Calculated properties

- C8H18Cl2N6O4Pt (P-1): HSE06 calculated Eg 4.56 eV
- Mn3Ag (Pm-3m): r²SCAN shear modulus μ 42 GPa, Young's modulus 108 GPa
- SrIn5 (P6/mmm), neutral Sr-on-In antisite (14-fold site), 36-atom cell, Sr-rich: BEEF-vdW (remark: doubtful: it includes the strain energy of another functional's geometry) formation energy -1.11 eV
- Zr3S2Se4 (P-3m1): GFN1-xTB (tight binding) (remark: doubtful: it relaxed to a cell whose proportions differ from the given one's by over 8%; without LO-TO splitting) ω_max(Γ) 272 1/cm
- Si(001) covered by TaSi2, with Ba segregation: r²SCAN with HSE06 band edges (remark: this method failed its lab check) n-SBH 0.20 eV, p-SBH 0.92 eV
- BaZn2Sb2 (Pnma): r²SCAN+rVV10 rms displacement of Sb along the a axis at 298 K 0.111 Å, u_rms(Sb) along b at 298 K 0.107 Å, rms displacement of Sb along c at 298 K 0.101 Å
- K2Li2SrF7 (C2/m): r²SCAN opposite-spin valence band edge below the VBM 0.10 eV, spin splitting between the conduction band edges 7.86 eV
- CdSb (Pbca): r²SCAN+rVV10 ratio of bulk to shear moduli (K/G) 2.26, P-wave velocity VP 3.41 km/s, shear wave velocity 1.80 km/s, mean sound velocity vm 2.01 km/s, Debye temp. 196 K, minimum lattice thermal conductivity 0.42 W/m·K [measured: Debye temperature = 180 K (orthorhombic, 80 K)]
- Cu3MoO6 (P1): r²SCAN+U thermal-conductivity-weighted median phonon mean free path Λ50 at 300 K (Boltzmann transport, r2SCAN with Hubbard U) 15.4 nm, 4-phonon to total scattering rate ratio τ_4ph⁻¹/τ_tot⁻¹ for heat-carrying modes (phonon BTE, r2SCAN+U, 300 K) 8.0 %
- Y2SnF8 (C2/m): r²SCAN Y–F nearest-neighbor distance 2.24 Å, Sn–F nearest-neighbor distance 2.41 Å
- K2PdO2 (Immm): B3PW91 calculated direct gap Eg,dir 3.716 eV
- CaFeGe2 (Cmcm): r²SCAN a-axis lattice constant 4.378 Å, unit-cell edge length b 17.23 Å, unit-cell parameter c 4.108 Å, volumetric mass density 5.170 g/cm³, mean NN distance 2.580 Å
- CrVO2(OH)2 (P2_1/c): r²SCAN+rVV10 mean atomic volume 7.8 A^3/atom
- LaTe3 (Cmcm), La_i diffusion, path: the easiest that leads in all three directions: r²SCAN+rVV10 on a learned potential's paths activation energy for migration in all three dimensions 4.25 eV
- Cr2Se3S (P3m1): r²SCAN+rVV10 mn* parallel to the (001) plane 1.4 m0, me*[001] 35 m0
- HfZrO4 (Pc), Sr on Hf's site next to Ti on Hf's site, an ordered alloy: PBE0 (remark: the host may rearrange around Sr_Hf–Ti_Hf(0)) (0/2-) thermodynamic transition level above the valence band edge 1.76 eV
- Nb3Ag (Cmmm): r²SCAN B0 156 GPa
- Sb5Se4 (I4/m): GGA-PBEsol heat of formation 0.03 eV atom⁻¹
- L12 TmIn3: r²SCAN unscreened free-electron (Drude) plasma energy 6.62 eV, lowest plasmon energy 12.35 eV, plasmonic FOM (−Re ε/Im ε) at 633 nm 0.52, αs (opaque sample) 28 %, light transmittance τv of a 10 nm layer 16 %, avg. Im ε_inter for λ from 800 to 2500 nm 39
- LiAsF6 (R-3), v_F center: r²SCAN with HSE06 band edges unpaired-electron count n_unp at a net charge of +1 0.00, unpaired-electron count n_unp at a net charge of 0 1, unpaired-electron count n_unp at a net charge of -1 0.00
- CaZrIr2(110) surface (P4/mmm), 9.1 Å slab: GGA-PBEsol (remark: doubtful) electronic DOS in a window of about ±0.2 eV centered on the Fermi energy 0.865 states/eV per atom
- Sc3C2 (R-3m): r²SCAN+rVV10 Vzz(C) 0.75 ×10²¹ V/m², ηQ(C) 0.00
- La2Rh4Ga3Ge (P-4m2): r²SCAN Vzz(La) -1.02 ×10²¹ V/m², ηQ(La) 0.53, magnitude of e²qQ/h at the La site 5.06 MHz, maximum lanthanum nuclear quadrupole resonance (NQR) frequency 1.05 MHz, Vzz(Ge) -3.30 ×10²¹ V/m², ηQ(Ge) 0.00
- K2AgAs3Se6 (P2_1/c), Sr_Ag center: r²SCAN+rVV10 with HSE06 band edges (remark: further charges may be stable) no-phonon line energy for hole trapping by the defect in charge state -1 1.36 eV, reorganization energy for hole capture by the q = -1 defect 0.33 eV, average phonon energy for hole capture in charge state -1 15 meV, lower bound on the Huang–Rhys factor S for hole capture in charge state -1 21.9, classical energy barrier for hole capture by multiphonon emission at charge -1 0.83 eV, peak photon energy emitted if hole capture by the -1 charge state is radiative 1.04 eV
- Ti5C2N3 (P-6m2): optB86b-vdW heat of formation -1.06 eV atom⁻¹
- YMnFeGe2 (I-4m2), -0.75% (001) biaxial strain: LDA magnetization M 0.56 μB per atom
- Ba3Fe2ZrO8 (P-3m1): r²SCAN+U ΔE to next VB (same spin) 0.03 eV
- SrU2S6 (P-31m): r²SCAN+rVV10 shifted to the HSE06 gap refractive index extrapolated to infinite wavelength 2.41, high-frequency dielectric constant ε∞ 5.79, real part of the complex refractive index at 589 nm 2.59, birefringence Δn at long wavelengths 0.234, double refraction for 589 nm light 0.315, threshold energy for direct absorption of 1 per micrometer 2.94 eV
- Gd6Mg23C (Fm-3m): r²SCAN density of states at the Fermi level 0.49 per eV per atom
- Na2LiTlI4 (Cmmm), +0.5% (010) biaxial strain: GGA-PBEsol E_strained − E_unstrained 0.180 meV/atom, average in-plane stress (σxx + σyy)/2 (tensile > 0) 0.203 GPa
- amorphous W52Ta26Si15P7: r²SCAN (remark: a learned potential made the glass; this method failed its lab check) total thermal conductivity κ_tot at 600 K 9.01 W/m·K
- In5PAs2Sb2 (C2/m), +6.75% shear deformation between [001] and [010]: HISS calculated Eg 0.00 eV